Q: What does r2SCAN+U give for GaCrNbO₆ (P4₂nm, No. 102)?
A: The electron density-of-states effective mass is 4.7 m0, the effective DOS Nc (T = 300 K) is 2.6e+20 per cm³, the energy offset of the next same-spin conduction band is 0.00 eV, the exchange splitting between the conduction band minima of the two spin channels is 1.66 eV, the mh is 2.8 m0 and the valence-band density-of-states effective mass is 2.3 m0.

Q: What does r²SCAN give for La₂HTe₂F (P6̄m2, No. 187)?
A: The average atomic basin volume of lanthanum from Bader analysis is 21.2 Å^3, the average atomic basin volume of hydrogen from Bader analysis is 9.6 Å^3, the average atomic basin volume of tellurium from Bader analysis is 39.0 Å^3 and the average atomic basin volume of fluorine from Bader analysis is 12.5 Å^3.

Q: What does r²SCAN give for Cr₄AlGeC₂ (P6̄m2, No. 187)?
A: The C11 is 304 GPa, the C12 is 89.2 GPa, the C13 is 90.5 GPa, the C33 is 324 GPa and the C44 is 117 GPa.

Q: What does r²SCAN give for MnAlGe (Pnma, No. 62) (at a temperature of 300 K)?
A: The phononic part of the thermal conductivity for heat flow along the crystallographic a axis is 3.5 W m⁻¹ K⁻¹, the b-direction phonon thermal conductivity kph is 4.0 W m⁻¹ K⁻¹ and the c-axis phonon thermal conductivity kph is 3.6 W m⁻¹ K⁻¹.

Q: What does r²SCAN give for YAuGa (Imm2)?
A: The average atomic basin volume of yttrium from Bader analysis is 15.5 Å^3, the average atomic basin volume of gold from Bader analysis is 27.2 Å^3 and the average atomic basin volume of gallium from Bader analysis is 19.0 Å^3.

Q: What does the study of adsorption in BEEF-vdW (on RPBE's structures) give for a (012) slab of FeCo₃B₄ (Pm, No. 6)?
A: The BEEF-vdW ensemble spread of the O* binding energy is 0.22 eV.

Task: estimate the SevenNet-l3i5 (machine-learned potential) result for RhB2 (Pmmn).
Answer: volume 9.2 Å3/atom

Q: What does r²SCAN give for YIn(BO₃)₂ (R3̄, No. 148)?
A: The C15 is -12.3 GPa.